DFT results

We ran r2SCAN meta-GGA on Pd2RuSe2 (Ibam) and found that its mean imaginary dielectric constant ε₂ due to interband transitions at wavelengths of 800 to 2500 nm is 33.
We ran r2SCAN+rVV10 with HSE06 band edges on orthorhombic FeP2 (101)/orthorhombic Au2O3 (110) and found that its hole barrier from FeP2 into Au2O3 is 0.38 eV and its electron barrier from Au2O3 into FeP2 is -0.50 eV.
When a neutral Si monovacancy (V(Si)) in monoclinic La2SiO5 (C2/c) (μ_Si at the Si-rich limit) is calculated with r2SCAN meta-GGA, the total moment difference (final − initial) is 0.0 μB.
We ran PBEsol+DMFT on rhombohedral La2Rh3Au (R-3m) and found that its long-time d-shell moment in the paramagnet (maximum over sites) is 0.074 μB, its largest instantaneous d-shell magnetic moment is 1.227 μB and its quasiparticle mass enhancement 1/Z is 1.110.